Calculated properties

formula	symmetry	system	functional	remark	(+/−) CTL above the VBM [eV]	(+/−) CTL below the CBM [eV]
ordered Mg$_{0.5}$Cd$_{0.5}$Te	#156	In substitutional on Cd (In$_{Cd}$)	DD-RSH-CAM	further charges may be stable	2.33	0.46